First-principles data

Au1 Cs1 Se1 in Cmcm was studied in BEEF-vdW, where its calculated direct gap Eg,dir equals 1.903 eV.
A Te_Sb center in Bi1 Sb3 Te6 in Cm (2a (0.5, 0, 0.5), allowed μi giving the lowest defect ΔHf) was studied in r2SCAN+rVV10 with HSE06 band edges, where its defect formation energy at the valence band maximum (q = +1) equals 0.41 eV, its defect formation energy at the valence band maximum (q = 0) equals 0.80 eV, its defect formation energy at the valence band maximum (q = -1) equals 1.25 eV, its defect formation energy at the valence band maximum (q = -2) equals 2.03 eV and its defect formation energy at the valence band maximum (q = -3) equals 2.69 eV.